[G0W0 from HSE06 with spin-orbit coupling] AgHg2AlTe4 [I-42m]: E_inv (G0W0, negative for inverted bands) = 0.94 eV, energy margin of the topological classification (G0W0) = 0.94 eV
[G0W0 from HSE06 with spin-orbit coupling] MgCd2As2 [P-3m1]: E_inv (G0W0, negative for inverted bands) = 0.62 eV, energy margin of the topological classification (G0W0) = 0.62 eV, lasting inversion energy E_inv at the G_0W_0 level = 0.62 eV